We ran r2SCAN0 on CaS$_{5}$Ti$_{2}$ [C2] and found that its cell volume V is 1026 Å³, its number of formula units Z is 6 and its volume per atom is 21.38 Å³.
We ran PET-MAD-S 1.6+D3(BJ) (machine-learned potential) on TaVNb2O10 [P1] and found that its unit cell volume is 186.8 Å³, its number of atoms in the cell is 14 and its volume per atom is 13.35 Å³.
When AsSbSeTe$_{2}$ [R3m] is calculated with r2SCAN+D3(BJ), the volume of the conventional unit cell (hexagonal axes) is 851.4 Å³ and the number of atoms in the cell is 30.
When Li$_{2}$MnNi$_{5}$O$_{8}$ [Cmcm] is calculated with r2SCAN+U, the conventional cell volume (128 atoms) is 1143 Å³ and the volume per atom is 8.930 Å³.
When RuAl2 [I4/mmm] is calculated with MACE-MPA-0+D3(BJ) (machine-learned potential), the volume of the conventional unit cell is 80.17 Å³ and the number of atoms in the cell is 6.
When NiO$_{6}$Pt$_{3}$ [Pbam] is calculated with r2SCAN+U, the unit-cell volume (Z = 2) is 222.8 Å³.
When Ag2SiO5 [P1] is calculated with r²SCAN, the unit cell volume (Z = 16) is 2049 Å³ and the volume per atom is 16.01 Å³.
When Pd$_{2}$V [Immm] is calculated with HSE, the conventional cell volume is 83.85 Å³ and the number of atoms in the cell is 6.
We ran GGA-PBEsol on SiTaV [I4/mmm] and found that its volume of the conventional unit cell (12 atoms) is 183.3 Å³.
When HfLa$_{2}$MgO$_{6}$ [R3] is calculated with SevenNet-l3i5 (machine-learned potential), the volume of the conventional unit cell (hexagonal axes) is 402.0 Å³ and the number of atoms in the cell is 30.
When AlBe$_{3}$N$_{3}$ [P$\bar{3}$1m] is calculated with HSE, the unit cell volume is 100.9 Å³ and the number of atoms in the cell is 14.
When Bi$_{10}$Hg$_{4}$Pd$_{4}$Pt$_{9}$ [P$\bar{1}$] is calculated with r2SCAN+rVV10, the unit-cell volume is 1175 Å³ and the number of atoms in the cell is 54.
We ran GGA-PBEsol on Pd5PbGe [P4/mmm] and found that its cell volume (Z = 1) is 113.6 Å³ and its volume per atom is 16.23 Å³.
We ran r2SCAN+rVV10 on NaBF$_{4}$ (sodium fluoroborate) [I4$_{1}$/a] and found that its unit cell volume (Z = 4) is 249.1 Å³.
We ran r²SCAN on DyOCl (dysprosium oxychloride) [R$\bar{3}$m] and found that its cell volume V (hexagonal axes, Z = 6) is 356.9 Å³.
When NSiVZr [R3m] is calculated with GGA-PBE, the volume of the unit cell (hexagonal axes) is 163.8 Å³ and the number of atoms in the cell is 12.
We ran GGA-PBEsol on Hf$_{3}$Mg$_{3}$NiPd$_{5}$ [Cmm2] and found that its cell volume is 403.0 Å³ and its number of formula units Z is 2.
We ran DFT-LDA on TaMo2Si2C5 [P3m1] and found that its volume of the conventional unit cell is 116.7 Å³ and its number of atoms in the cell is 10.
When Gd$_{3}$InP$_{3}$ [Pnma] is calculated with PBE+U, the unit-cell volume (28 atoms) is 672.0 Å³.
We ran GGA-PBE on BeHfN$_{2}$ [P3m1] and found that its unit cell volume (Z = 1) is 42.08 Å³.
We ran vdW-DF3-opt1 on Ca$_{3}$OsSc$_{2}$ [P4/mmm] and found that its unit cell volume is 163.2 Å³, its number of atoms in the cell is 6 and its volume per atom is 27.20 Å³.
When Hf$_{2}$MnPt$_{9}$ [P4/mmm] is calculated with HISS, the unit cell volume (Z = 1) is 187.2 Å³.
When Mn$_{3}$GaN (manganese gallium nitride) [Pm$\bar{3}$m] is calculated with GGA-PBEsol, the unit cell volume is 51.68 Å³ and the number of atoms in the cell is 5.
When perovskite O$_{3}$TiY is calculated with revTPSS, the unit cell volume (20 atoms) is 230.4 Å³.